Simulation summary

formula; symmetry; system; functional; surface electron affinity [eV]
BaV2F12 (barium vanadium fluoride); P1; atomically thin sheet, 1L; HISS; 6.70
BiScO4; P2/c; (001) surface, ending in half a plane of O over half a plane of O and BiSc, from the bulk band edges; HSE06; 5.75
LiSnBr3; Cmc21; sheet, 2 layers; HSE06; 3.28
ZrAuIn; F-43m; (311) surface, ending in Au over Zr, from the bulk band edges; HSE06; 3.31